When Hg3BeS4 (I-42m, no. 121) is calculated with r2SCAN, the unit cell volume is 358.7 Å³ and the number of formula units Z is 2.
We ran r2SCAN on TlMnRhSe3 (P63mc, no. 186) and found that its unit cell volume (12 atoms) is 281.9 Å³ and its volume per atom is 23.49 Å³.
When Ti6C3O2N (C2/m, no. 12) is calculated with r2SCAN, the unit cell volume is 238.1 Å³ and the number of atoms in the cell is 24.
When RuNiGe4 (R-3m, no. 166) is calculated with PBE, the unit cell volume (hexagonal axes) is 303.5 Å³ and the number of formula units Z is 3.
We ran LDA on AuCu2Zn (I-4m2, no. 119) and found that its unit cell volume (8 atoms) is 103.0 Å³ and its volume per atom is 12.88 Å³.
When TaMoO (P-1, no. 2) is calculated with r2SCAN, the unit cell volume (Z = 16) is 668.2 Å³ and the volume per atom is 13.92 Å³.
We ran PET-OMAD-S (machine-learned potential) on Sr2Zn3HgAl4 (Amm2, no. 38) and found that its unit cell volume is 412.6 Å³ and its number of atoms in the cell is 20.
When U4Ir4GaSn (P4/m, no. 83) is calculated with MACE-MPA-0 (machine-learned potential), the unit cell volume is 205.1 Å³ and the number of formula units Z is 1.
We ran PBEsol on TaPd6Zn (P4/mmm, no. 123) and found that its unit cell volume is 116.8 Å³, its number of atoms in the cell is 8 and its volume per atom is 14.60 Å³.
When Pb5SSe4 (Immm, no. 71) is calculated with PBEsol, the unit cell volume is 557.2 Å³ and the number of formula units Z is 2.
When Bi2OS2 (P4/nmm, no. 129) is calculated with r2SCAN+rVV10, the unit cell volume is 216.8 Å³ and the number of formula units Z is 2.
When rock-salt ZrC (Fm-3m, no. 225) is calculated with rVV10, the unit cell volume (Z = 4) is 106.6 Å³.
When Ca2HfMnC2N2 (P63/mmc, no. 194) is calculated with r2SCAN, the unit cell volume is 202.7 Å³ and the number of atoms in the cell is 16.
We ran r2SCAN on Ba2PuNbO6 (C2/m, no. 12) and found that its unit cell volume (20 atoms) is 313.8 Å³.
We ran r2SCAN+rVV10 on LaYO3 (P3m1, no. 156) and found that its unit cell volume is 74.26 Å³ and its number of atoms in the cell is 5.
We ran PBEsol on Mo10CuRhAl4 (I-42m, no. 121) and found that its unit cell volume is 470.0 Å³, its number of atoms in the cell is 32 and its volume per atom is 14.69 Å³.
We ran LDA on Rb2PdF6 (Fm-3m, no. 225) and found that its unit cell volume is 545.0 Å³ and its number of atoms in the cell is 36.
When AgInO2 (P3m1) is calculated with PBEsol, the unit cell volume is 64.24 Å³ and the number of formula units Z is 1.
When Ti2NbCo (Cmmm, no. 65) is calculated with PBEsol, the unit cell volume is 118.1 Å³ and the number of formula units Z is 2.
We ran PBEsol on AlGaBi2V4O16 (P1, no. 1) and found that its unit cell volume is 271.9 Å³, its number of atoms in the cell is 24 and its volume per atom is 11.33 Å³.
When Fe3Cu4 (R3, no. 146) is calculated with r2SCAN, the unit cell volume (hexagonal axes) is 248.0 Å³ and the number of formula units Z is 3.
We ran HISS on ZnS (P3m1, no. 156) and found that its unit cell volume is 939.7 Å³, its number of formula units Z is 24 and its volume per atom is 19.58 Å³.
When HgAsP (I212121, no. 24) is calculated with r2SCAN+rVV10, the unit cell volume is 283.7 Å³ and the number of atoms in the cell is 12.
When Ag2TiSnO6 (P2/m, no. 10) is calculated with r2SCAN+rVV10, the unit cell volume (80 atoms) is 986.4 Å³.
When ZnRuAs2 (R3m, no. 160) is calculated with optB88-vdW, the unit cell volume (hexagonal axes, Z = 3) is 263.9 Å³ and the volume per atom is 21.99 Å³.
We ran r2SCAN on Hf4C3 (Pm-3m, no. 221) and found that its unit cell volume (7 atoms) is 98.70 Å³ and its volume per atom is 14.10 Å³.
When BaBS3 (P1, no. 1) is calculated with r2SCAN+rVV10, the unit cell volume (10 atoms) is 250.4 Å³ and the volume per atom is 25.04 Å³.
We ran LDA on InGaAlAs3 (Cc, no. 9) and found that its unit cell volume is 573.2 Å³ and its number of formula units Z is 4.
We ran PET-OMAD-S (machine-learned potential) on Au2Al (C2/m) and found that its unit cell volume (Z = 4) is 198.1 Å³ and its volume per atom is 16.51 Å³.
We ran r2SCAN on Bi3InMo2O12 (C2/c, no. 15) and found that its unit cell volume is 1029 Å³ and its number of formula units Z is 4.
We ran r2SCAN on CeCuSnH (P-3m1, no. 164) and found that its unit cell volume is 141.7 Å³ and its number of atoms in the cell is 8.
When Y4Sb2S3 (P-43m) is calculated with r2SCAN, the unit cell volume (9 atoms) is 306.3 Å³.